Calculated properties

- monoclinic RhIr<sub>3</sub>Si<sub>4</sub> in Pm: r2SCAN meta-GGA sizes of spin moments (with spin-orbit coupling, Ir) 0.12 μB, net spin moment (with spin-orbit coupling) 0.06 μB per formula unit
- VSb3Se8 in R-3m: r2SCAN+rVV10 sizes of spin moments (with spin-orbit coupling, V) 1.75 μB, net spin moment (with spin-orbit coupling) 1.93 μB per formula unit
- Fe2Pd3Pt4 in C2/m: r2SCAN meta-GGA sizes of spin moments (with spin-orbit coupling, Fe) 3.51 μB, sizes of spin moments (with spin-orbit coupling, Pd) 0.24 μB, sizes of spin moments (with spin-orbit coupling, Pt) 0.33 μB, net spin moment (with spin-orbit coupling) 8.77 μB per formula unit
- orthorhombic CeHf<sub>2</sub>MoO<sub>8</sub> in Cmmm: r2SCAN+U sizes of spin moments (with spin-orbit coupling, Mo) 1.11 μB
- Bi2CoPtO8 in Cmmm: r2SCAN+U sizes of spin moments (with spin-orbit coupling, Co) 2.50 μB
- monoclinic BaPu(PO<sub>4</sub>)<sub>2</sub> in C2/m: r2SCAN+U sizes of spin moments (with spin-orbit coupling, Pu) 3.38 μB, net spin moment (with spin-orbit coupling) 3.85 μB per formula unit
- triclinic Li<sub>4</sub>MnTiW<sub>2</sub>O<sub>12</sub> in P1: r2SCAN+U sizes of spin moments (with spin-orbit coupling, Mn) 2.55 μB
- tetragonal MnIrPtGa in I-4m2: r2SCAN meta-GGA sizes of spin moments (with spin-orbit coupling, Mn) 3.84 μB
- RbAg2IrBr8 in P-1: r2SCAN+rVV10 sizes of spin moments (with spin-orbit coupling, Ir) 0.10 μB, net spin moment (with spin-orbit coupling) 0.03 μB per formula unit
- orthorhombic GdCmZr<sub>2</sub>O<sub>7</sub> in Imma: r2SCAN meta-GGA sizes of spin moments (with spin-orbit coupling, Gd) 6.82 μB, sizes of spin moments (with spin-orbit coupling, Cm) 6.21 μB
- rhombohedral Rb<sub>2</sub>Mo(IO<sub>3</sub>)<sub>6</sub> in R-3: r2SCAN meta-GGA sizes of spin moments (with spin-orbit coupling, Mo) 1.01 μB
- rhombohedral Ta<sub>2</sub>V<sub>3</sub>Co in R-3m: r2SCAN meta-GGA sizes of spin moments (with spin-orbit coupling, Co) 1.09 μB, net spin moment (with spin-orbit coupling) 1.45 μB per formula unit
- CePuP2 in R-3m: r2SCAN meta-GGA sizes of spin moments (with spin-orbit coupling, Ce) 0.77 μB, sizes of spin moments (with spin-orbit coupling, Pu) 4.46 μB, net spin moment (with spin-orbit coupling) 5.61 μB per formula unit
- orthorhombic GdPtAl in Pnma: r2SCAN meta-GGA sizes of spin moments (with spin-orbit coupling, Gd) 7.06 μB
- orthorhombic Zr<sub>2</sub>CoPt in Pmc2<sub>1</sub>: r2SCAN meta-GGA sizes of spin moments (with spin-orbit coupling, Co) 0.92 μB
- orthorhombic Mn<sub>2</sub>UPuO<sub>8</sub> in Cmmm: r2SCAN+U sizes of spin moments (with spin-orbit coupling, Mn) 3.73 μB, sizes of spin moments (with spin-orbit coupling, U) 0.20 μB, sizes of spin moments (with spin-orbit coupling, Pu) 2.66 μB, net spin moment (with spin-orbit coupling) 11.85 μB per formula unit
- Ba2SrPuO6 in P21/c: r2SCAN meta-GGA sizes of spin moments (with spin-orbit coupling, Pu) 1.86 μB
- trigonal KPuF<sub>6</sub> in P-31c: r2SCAN+U sizes of spin moments (with spin-orbit coupling, Pu) 2.51 μB, net spin moment (with spin-orbit coupling) 2.85 μB per formula unit
- hexagonal Hf<sub>6</sub>CrSi<sub>2</sub> in P-62m: r2SCAN meta-GGA sizes of spin moments (with spin-orbit coupling, Cr) 2.15 μB
- TiWCrMn in F-43m: r2SCAN meta-GGA sizes of spin moments (with spin-orbit coupling, Ti) 0.32 μB, sizes of spin moments (with spin-orbit coupling, W) 0.32 μB, sizes of spin moments (with spin-orbit coupling, Cr) 0.82 μB, sizes of spin moments (with spin-orbit coupling, Mn) 0.80 μB, net spin moment (with spin-orbit coupling) 0.80 μB per formula unit
- orthorhombic BaPbMnSe<sub>3</sub> in Cmcm: r2SCAN+rVV10 sizes of spin moments (with spin-orbit coupling, Mn) 4.20 μB
- rhombohedral YbCmO<sub>4</sub> in R-3m: r2SCAN meta-GGA sizes of spin moments (with spin-orbit coupling, Yb) 0.90 μB, sizes of spin moments (with spin-orbit coupling, Cm) 5.24 μB, sizes of spin moments (with spin-orbit coupling, O) 0.24 μB, net spin moment (with spin-orbit coupling) 3.93 μB per formula unit
- pyrite-type cobalt ditelluride: r2SCAN meta-GGA sizes of spin moments (with spin-orbit coupling, Co) 1.13 μB, net spin moment (with spin-orbit coupling) 0.97 μB per formula unit
- trigonal Pa<sub>3</sub>TeBr<sub>7</sub> in P3m1: r2SCAN+rVV10 sizes of spin moments (with spin-orbit coupling, Pa) 1.26 μB, net spin moment (with spin-orbit coupling) 5.84 μB per formula unit